Compound; Symmetry; Theory; Energy separation to the next valence band of the same spin [eV]
BaCa2RhO5; Immm; r2SCAN meta-GGA; 0.02
Ni2InGeO6; P1; r²SCAN+U; 0.27